Computed values

Fe-Co-Al compound Fe2CoAl8 (C2/m) by r2SCAN → d ln M/d ln V 4.00, B 108 GPa
La-Pd-Zn compound LaPd4Zn8 (I4/mmm) by r2SCAN → Fermi-level density of states 0.47 per eV per atom
Ca4Cs4AsPSb2 (Fmm2) by r2SCAN → mean atomic volume 39.9 Å³ per atom
calcium cerium neptunium nitride Ca2Ce3NpN6 (C2/m) by r2SCAN → μ_Np 2.63 μB
potassium strontium niobium chloride K2SrNb6Cl18 (R-3) by r2SCAN (remark: without LO-TO splitting) → highest-frequency Γ mode without LO–TO splitting 365 cm^-1
scandium manganese aluminum carbide Sc2Mn4Al3C3 (C2/c) by r2SCAN → compression modulus 115 GPa
Sr-Au-Zn compound Sr2Au6Zn3 (R-3c) by r2SCAN → principal EFG component Vzz at the Sr site 2.47 ×10²¹ V/m², (Vxx − Vyy)/Vzz at the Sr site 0.00, modulus of the strontium nuclear quadrupole coupling e²Qq/h 18.2 MHz, highest pure quadrupole resonance frequency of strontium 3.03 MHz, principal EFG component Vzz at the Zn site -3.92 ×10²¹ V/m², (Vxx − Vyy)/Vzz at the Zn site 0.88
La2Ag2Sn3 (Cmcm) by r2SCAN → plasma frequency ωp 2.34 eV, vF,rms 4.48 ×10⁵ m/s, ρ·λ 43.7 ×10⁻¹⁶ Ω m², lowest plasma frequency ωp 1.59 eV, ωp,max 2.72 eV, figure of merit ρλ along the optimal transport axis 32.6 ×10⁻¹⁶ Ω m²